| Compound | Symmetry | System | Theory | Remark | Atomic volume [Å³/atom] |
|---|---|---|---|---|---|
| tetragonal ZnNaCsS2 | I-4m2, no. 119 | - | r²SCAN | - | 25.7 |
| triclinic Tc3Se4F | P-1, no. 2 | - | r2SCAN+rVV10 | - | 19.8 |
| Cu2CdSiSe2S2 | Fmm2 | - | r²SCAN | - | 20.7 |
| monoclinic Th2PbRb2Te6 | C2/m, no. 12 | - | r2SCAN+rVV10 | - | 42.4 |
| tetragonal IrTi2 | I4/mmm, no. 139 | - | r²SCAN | - | 15.2 |
| monoclinic Zr3S3Se2Te | Cm, no. 8 | -1.5% biaxial strain in the (001) plane | r2SCAN+D3(BJ)-ATM | - | 25.1 |
| monoclinic Rh2ZnSiS6 | Cm, no. 8 | - | r2SCAN+rVV10 | - | 17.6 |
| hexagonal PtTi3C2 | P6_3/mmc, no. 194 | - | r²SCAN | - | 12.1 |
| rhombohedral WRbCs2O3F3 | R3, no. 146 | - | GGA-PBEsol | doubtful: the cells may differ in a second way, such as a distortion that only some of them made, so their differences needn't come from the stated change | 19.8 |
| monoclinic MnPrRbS4 | P2_1/c, no. 14 | - | GGA-PBE | - | 27.3 |
| Hf2FeGa3 | P63/mmc | - | r²SCAN | - | 16.0 |
| LaBiO3 | R3c | - | r²SCAN | - | 17.1 |